Pt2Au4Ga (P4/mmm) was studied in r²SCAN, where its square root of the Fermi-surface average of v_F² equals 12.07 10⁵ m/s, its a-axis plasma frequency equals 7.16 eV, its plasma frequency along the b axis equals 7.16 eV and its unscreened plasma frequency along c equals 8.50 eV.
Within r²SCAN, CaYTe2 (P-3m1) is found to have a square root of the Fermi-surface average of v_F² of 6.31 10⁵ m/s, an a-axis plasma frequency of 3.88 eV, a plasma frequency along the b axis of 3.88 eV and an unscreened plasma frequency along c of 0.64 eV.
MoBe (Cmcm) was studied in r²SCAN, where its square root of the Fermi-surface average of v_F² equals 4.88 10⁵ m/s, its a-axis plasma frequency equals 2.57 eV, its plasma frequency along the b axis equals 3.51 eV and its unscreened plasma frequency along c equals 2.98 eV.
Sc2NiS (Cmcm) was studied in r²SCAN, where its square root of the Fermi-surface average of v_F² equals 3.05 10⁵ m/s, its a-axis plasma frequency equals 3.73 eV, its plasma frequency along the b axis equals 1.54 eV and its unscreened plasma frequency along c equals 4.01 eV.
A15 W3Si (Pm-3n) was studied in r²SCAN, where its square root of the Fermi-surface average of v_F² equals 7.29 10⁵ m/s.
Within r²SCAN, BaSrGa4 (P6/mmm) is found to have a square root of the Fermi-surface average of v_F² of 4.76 10⁵ m/s, an a-axis plasma frequency of 3.85 eV, a plasma frequency along the b axis of 3.85 eV and an unscreened plasma frequency along c of 1.79 eV.
Ba2YGa (Cmcm) was studied in r²SCAN, where its square root of the Fermi-surface average of v_F² equals 3.02 10⁵ m/s, its a-axis plasma frequency equals 1.80 eV, its plasma frequency along the b axis equals 0.45 eV and its unscreened plasma frequency along c equals 1.76 eV.
β-molybdenum digermanide (I4/mmm) was studied in r²SCAN, where its square root of the Fermi-surface average of v_F² equals 5.15 10⁵ m/s, its a-axis plasma frequency equals 2.01 eV, its plasma frequency along the b axis equals 2.01 eV and its unscreened plasma frequency along c equals 2.57 eV.